Computed values

* Hf2O6Ti (I4_1/a): MPB, on r2SCAN with the gap of HSE06 shortest wavelength at which a waveguide's dispersion is anomalous 536 nm